Computed values

formula & symmetry & system & theory & frequency at 50% cumulative lattice thermal conductivity for 100 nm grains [cm^-1] & frequency at 90% cumulative lattice thermal conductivity for 100 nm grains [cm^-1] \\
\hline
SbPoCl & P6₃mc & temperature: 300 K & r2SCAN+rVV10 & 40 & 130 \\